CsGdC₂O₆ in P1̄, #2; r²SCAN; elastic constant (C11): 79.8 GPa; elastic constant (C12): 26.3 GPa; elastic constant (C13): 40.2 GPa; elastic constant (C22): 69.6 GPa; elastic constant (C23): 42.6 GPa; elastic constant (C33): 97.3 GPa
PdAu2Al6 in Immm; r²SCAN; elastic constant (C44): 50.6 GPa; elastic constant (C55): 31.1 GPa; elastic constant (C66): 51.0 GPa
Al₁₆Ir₇Nb₆ in Fm3̄m, #225; r²SCAN; elastic constant (C11): 297 GPa; elastic constant (C12): 136 GPa; elastic constant (C44): 116 GPa
Fe3Co in Immm; r²SCAN; elastic constant (C11): 298 GPa; elastic constant (C12): 147 GPa; elastic constant (C13): 143 GPa; elastic constant (C22): 369 GPa; elastic constant (C23): 90.7 GPa; elastic constant (C33): 310 GPa
La3Y2Pd2 in C2/m; r²SCAN; elastic constant (C44): 22.0 GPa; elastic constant (C55): 11.8 GPa; elastic constant (C66): 28.2 GPa; elastic constant (C15): -4.9 GPa; elastic constant (C25): -1.9 GPa; elastic constant (C35): -2.4 GPa
TaScCa₂O₆ in P2₁/m, #11; r²SCAN; elastic constant (C44): 104 GPa; elastic constant (C55): 96.0 GPa; elastic constant (C66): 91.5 GPa; elastic constant (C15): 5.1 GPa; elastic constant (C25): -2.7 GPa; elastic constant (C35): 1.2 GPa
Ta₂Ca₄O₉ in P6₃/m, #176; r²SCAN; elastic constant (C11): 222 GPa; elastic constant (C12): 105 GPa; elastic constant (C13): 59.2 GPa; elastic constant (C33): 132 GPa; elastic constant (C44): 46.3 GPa
C₁₆H₁₂Cd₃N₂O₁₆ in P1̄, #2; r²SCAN+rVV10; elastic constant (C11): 51.6 GPa; elastic constant (C12): 11.5 GPa; elastic constant (C13): 16.9 GPa; elastic constant (C22): 64.2 GPa; elastic constant (C23): 34.2 GPa; elastic constant (C33): 93.0 GPa
ZnAuLaP₂ in P3m1, #156; r²SCAN (remark: elastically unstable); elastic constant (C11): 156 GPa; elastic constant (C12): 49.5 GPa; elastic constant (C13): 43.4 GPa; elastic constant (C33): 149 GPa; elastic constant (C44): -13.5 GPa; elastic constant (C14): -1.2 GPa
Cu₃NiO₉P₂ in P2₁/c, #14; r²SCAN+U; elastic constant (C46): 1.7 GPa
Pt₄HfLa₂Si₃ in P4̄m2, #115; r²SCAN; elastic constant (C11): 205 GPa; elastic constant (C12): 98.1 GPa; elastic constant (C13): 130 GPa; elastic constant (C33): 180 GPa; elastic constant (C44): 54.9 GPa; elastic constant (C66): 35.9 GPa
Ca3ZnIn12 in P4/mmm; r²SCAN; elastic constant (C11): 59.3 GPa; elastic constant (C12): 36.7 GPa; elastic constant (C13): 31.9 GPa; elastic constant (C33): 59.7 GPa; elastic constant (C44): 15.5 GPa; elastic constant (C66): 23.6 GPa
PtSr₂Ba in Cmcm, #63; r²SCAN+rVV10; elastic constant (C11): 46.2 GPa; elastic constant (C12): 13.5 GPa; elastic constant (C13): 17.5 GPa; elastic constant (C22): 27.7 GPa; elastic constant (C23): 9.2 GPa; elastic constant (C33): 31.3 GPa
HfAgKS₃ in P2₁/m, #11; r²SCAN; elastic constant (C46): 6.0 GPa
IrSrTeO₆ in P312, #149; r²SCAN; elastic constant (C11): 227 GPa; elastic constant (C12): 121 GPa; elastic constant (C13): 60.1 GPa; elastic constant (C33): 109 GPa; elastic constant (C44): 42.3 GPa; elastic constant (C15): -14.0 GPa
ZnWNb₂ in P4/mmm, #123; r²SCAN; elastic constant (C11): 321 GPa; elastic constant (C12): 148 GPa; elastic constant (C13): 138 GPa; elastic constant (C33): 253 GPa; elastic constant (C44): 86.0 GPa; elastic constant (C66): 96.7 GPa